Simulation summary

Compound, Symmetry, Functional, "Anharmonicity σ, without zero-point motion, at 300 K by SCPH in a potential corrected to r2SCAN", Static frequency of the softest mode that doubles the cell at 300 K by SCPH in a potential corrected to r2SCAN [cm⁻¹], Static frequency of the lowest optical mode at Γ at 300 K by SCPH in a potential corrected to r2SCAN [cm⁻¹], "Static frequency of the lowest optical mode at Γ, if it's polar, at 300 K by SCPH in a potential corrected to r2SCAN [cm⁻¹]", Lowest static frequency in the superlattice at 300 K by SCPH in a potential corrected to r2SCAN [cm⁻¹], Vibrational entropy at 300 K by SCPH in a potential corrected to r2SCAN [J/(mol K)]
CuAu2PO4, P1, "self-consistent phonons (a learned potential corrected by r2SCAN, on DFT's structure as the potential relaxed it when warm)", 0.28, 15, 54, 54, 15, 213.6